DFT results

MnFeSi (#189)
functional: DFT (r2SCAN)
11 component of the elastic stiffness tensor in Voigt notation: 301 GPa
12 component of the elastic stiffness tensor in Voigt notation: 103 GPa
13 component of the elastic stiffness tensor in Voigt notation: 135 GPa
33 component of the elastic stiffness tensor in Voigt notation: 196 GPa
44 component of the elastic stiffness tensor in Voigt notation: 114 GPa

Cu₂ZnMnS₄ (#121)
functional: DFT (r2SCAN)
11 component of the elastic stiffness tensor in Voigt notation: 90.8 GPa
12 component of the elastic stiffness tensor in Voigt notation: 70.5 GPa
13 component of the elastic stiffness tensor in Voigt notation: 66.8 GPa
33 component of the elastic stiffness tensor in Voigt notation: 92.8 GPa
44 component of the elastic stiffness tensor in Voigt notation: 31.6 GPa
66 component of the elastic stiffness tensor in Voigt notation: 33.2 GPa

GdPtSbO₆ (#149)
functional: DFT (r2SCAN)
11 component of the elastic stiffness tensor in Voigt notation: 288 GPa
12 component of the elastic stiffness tensor in Voigt notation: 148 GPa
13 component of the elastic stiffness tensor in Voigt notation: 117 GPa
33 component of the elastic stiffness tensor in Voigt notation: 176 GPa
44 component of the elastic stiffness tensor in Voigt notation: 79.8 GPa
15 component of the elastic stiffness tensor in Voigt notation: 15.0 GPa

MgPdZn₂ (#139)
functional: DFT (r2SCAN)
11 component of the elastic stiffness tensor in Voigt notation: 133 GPa
12 component of the elastic stiffness tensor in Voigt notation: 115 GPa
13 component of the elastic stiffness tensor in Voigt notation: 74.1 GPa
33 component of the elastic stiffness tensor in Voigt notation: 166 GPa
44 component of the elastic stiffness tensor in Voigt notation: 76.3 GPa
66 component of the elastic stiffness tensor in Voigt notation: 80.0 GPa

Zr₅Pb₃P (#193)
functional: DFT (r2SCAN)
11 component of the elastic stiffness tensor in Voigt notation: 216 GPa
12 component of the elastic stiffness tensor in Voigt notation: 73.8 GPa
13 component of the elastic stiffness tensor in Voigt notation: 60.7 GPa
33 component of the elastic stiffness tensor in Voigt notation: 170 GPa
44 component of the elastic stiffness tensor in Voigt notation: 64.3 GPa

K₃H₅P₄O₁₄ (#15)
functional: DFT (r2SCAN)
46 component of the elastic stiffness tensor in Voigt notation: -2.1 GPa

InSeS (#14)
functional: r2SCAN+rVV10
11 component of the elastic stiffness tensor in Voigt notation: 60.5 GPa
12 component of the elastic stiffness tensor in Voigt notation: 16.7 GPa
13 component of the elastic stiffness tensor in Voigt notation: 19.3 GPa
22 component of the elastic stiffness tensor in Voigt notation: 52.2 GPa
23 component of the elastic stiffness tensor in Voigt notation: 30.5 GPa
33 component of the elastic stiffness tensor in Voigt notation: 86.9 GPa

ScHfFeCo (#216)
functional: DFT (r2SCAN)
11 component of the elastic stiffness tensor in Voigt notation: 252 GPa
12 component of the elastic stiffness tensor in Voigt notation: 59.7 GPa
44 component of the elastic stiffness tensor in Voigt notation: 65.4 GPa

Cr₅Mn (#65)
functional: DFT (r2SCAN)
44 component of the elastic stiffness tensor in Voigt notation: 101 GPa
55 component of the elastic stiffness tensor in Voigt notation: 101 GPa
66 component of the elastic stiffness tensor in Voigt notation: 70.6 GPa

Ca₄Au₅Si₂ (#10)
functional: DFT (r2SCAN)
44 component of the elastic stiffness tensor in Voigt notation: 37.1 GPa
55 component of the elastic stiffness tensor in Voigt notation: 20.3 GPa
66 component of the elastic stiffness tensor in Voigt notation: 30.0 GPa
15 component of the elastic stiffness tensor in Voigt notation: 27.4 GPa
25 component of the elastic stiffness tensor in Voigt notation: -0.5 GPa
35 component of the elastic stiffness tensor in Voigt notation: 2.1 GPa

Dy2Pd2Cd (P4/mbm)
functional: DFT (r2SCAN)
11 component of the elastic stiffness tensor in Voigt notation: 125 GPa
12 component of the elastic stiffness tensor in Voigt notation: 74.8 GPa
13 component of the elastic stiffness tensor in Voigt notation: 74.1 GPa
33 component of the elastic stiffness tensor in Voigt notation: 118 GPa
44 component of the elastic stiffness tensor in Voigt notation: 37.1 GPa
66 component of the elastic stiffness tensor in Voigt notation: 39.5 GPa

GaTeSe2 (Pm)
functional: r2SCAN+rVV10
11 component of the elastic stiffness tensor in Voigt notation: 35.4 GPa
12 component of the elastic stiffness tensor in Voigt notation: 15.1 GPa
13 component of the elastic stiffness tensor in Voigt notation: 8.4 GPa
22 component of the elastic stiffness tensor in Voigt notation: 73.0 GPa
23 component of the elastic stiffness tensor in Voigt notation: 12.9 GPa
33 component of the elastic stiffness tensor in Voigt notation: 43.5 GPa

AgGaIBr₃ (#1)
functional: r2SCAN+rVV10
45 component of the elastic stiffness tensor in Voigt notation: 0.5 GPa
46 component of the elastic stiffness tensor in Voigt notation: 1.0 GPa
56 component of the elastic stiffness tensor in Voigt notation: 0.5 GPa

SrFe(AsO₄)₂ (#12)
functional: r2SCAN+U
44 component of the elastic stiffness tensor in Voigt notation: -2.4 GPa
55 component of the elastic stiffness tensor in Voigt notation: 50.0 GPa
66 component of the elastic stiffness tensor in Voigt notation: 7.6 GPa
15 component of the elastic stiffness tensor in Voigt notation: -18.7 GPa
25 component of the elastic stiffness tensor in Voigt notation: -17.1 GPa
35 component of the elastic stiffness tensor in Voigt notation: -15.7 GPa

ScZrN₂ (#166)
functional: DFT (r2SCAN)
11 component of the elastic stiffness tensor in Voigt notation: 469 GPa
12 component of the elastic stiffness tensor in Voigt notation: 115 GPa
13 component of the elastic stiffness tensor in Voigt notation: 128 GPa
33 component of the elastic stiffness tensor in Voigt notation: 451 GPa
44 component of the elastic stiffness tensor in Voigt notation: 177 GPa
14 component of the elastic stiffness tensor in Voigt notation: 9.2 GPa

FeCuSn₄ (#140)
functional: DFT (r2SCAN)
11 component of the elastic stiffness tensor in Voigt notation: 138 GPa
12 component of the elastic stiffness tensor in Voigt notation: 33.7 GPa
13 component of the elastic stiffness tensor in Voigt notation: 41.7 GPa
33 component of the elastic stiffness tensor in Voigt notation: 131 GPa
44 component of the elastic stiffness tensor in Voigt notation: 13.6 GPa
66 component of the elastic stiffness tensor in Voigt notation: 41.0 GPa

Y₂IrAg (#225)
functional: DFT (r2SCAN)
11 component of the elastic stiffness tensor in Voigt notation: 150 GPa
12 component of the elastic stiffness tensor in Voigt notation: 82.6 GPa
44 component of the elastic stiffness tensor in Voigt notation: 34.6 GPa

MnNi7As2 (I4/mmm)
functional: DFT (r2SCAN)
11 component of the elastic stiffness tensor in Voigt notation: 215 GPa
12 component of the elastic stiffness tensor in Voigt notation: 135 GPa
13 component of the elastic stiffness tensor in Voigt notation: 155 GPa
33 component of the elastic stiffness tensor in Voigt notation: 206 GPa
44 component of the elastic stiffness tensor in Voigt notation: 94.0 GPa
66 component of the elastic stiffness tensor in Voigt notation: 81.1 GPa

SrIn₃ (#194)
functional: DFT (r2SCAN)
remark: elastically unstable
11 component of the elastic stiffness tensor in Voigt notation: 25.0 GPa
12 component of the elastic stiffness tensor in Voigt notation: 36.4 GPa
13 component of the elastic stiffness tensor in Voigt notation: 32.3 GPa
33 component of the elastic stiffness tensor in Voigt notation: 61.4 GPa
44 component of the elastic stiffness tensor in Voigt notation: 15.0 GPa

YFe2B6 (Immm)
functional: DFT (r2SCAN)
44 component of the elastic stiffness tensor in Voigt notation: 195 GPa
55 component of the elastic stiffness tensor in Voigt notation: 174 GPa
66 component of the elastic stiffness tensor in Voigt notation: 183 GPa

MgCoSn (Pnma)
functional: DFT (r2SCAN)
44 component of the elastic stiffness tensor in Voigt notation: 42.9 GPa
55 component of the elastic stiffness tensor in Voigt notation: 53.3 GPa
66 component of the elastic stiffness tensor in Voigt notation: 46.9 GPa

CuCrHfSe₄ (#74)
functional: DFT (r2SCAN)
11 component of the elastic stiffness tensor in Voigt notation: 133 GPa
12 component of the elastic stiffness tensor in Voigt notation: 44.7 GPa
13 component of the elastic stiffness tensor in Voigt notation: 55.7 GPa
22 component of the elastic stiffness tensor in Voigt notation: 124 GPa
23 component of the elastic stiffness tensor in Voigt notation: 61.7 GPa
33 component of the elastic stiffness tensor in Voigt notation: 108 GPa

C₉H₉F₃N₂O₃S (#4)
functional: r2SCAN+rVV10
44 component of the elastic stiffness tensor in Voigt notation: 4.4 GPa
55 component of the elastic stiffness tensor in Voigt notation: 10.8 GPa
66 component of the elastic stiffness tensor in Voigt notation: 9.6 GPa
15 component of the elastic stiffness tensor in Voigt notation: 2.8 GPa
25 component of the elastic stiffness tensor in Voigt notation: 2.3 GPa
35 component of the elastic stiffness tensor in Voigt notation: 3.1 GPa

Ti6O (Cmmm)
functional: DFT (r2SCAN)
44 component of the elastic stiffness tensor in Voigt notation: 81.3 GPa
55 component of the elastic stiffness tensor in Voigt notation: 76.8 GPa
66 component of the elastic stiffness tensor in Voigt notation: 82.1 GPa